According to the study of a defect (r2SCAN, along one configuration coordinate), N_O in TeSO4 (Cc, monoclinic) has a Huang-Rhys factor of the defect of 16.7 and a room-temperature spectral width of the acceptor emission of 0.784 eV.